- Heusler Pd$_{2}$SnY: phonons alone in r2SCAN, at 300 K electronic mean free path ℓ at T = 300 K calculated with r²SCAN 2.2 nm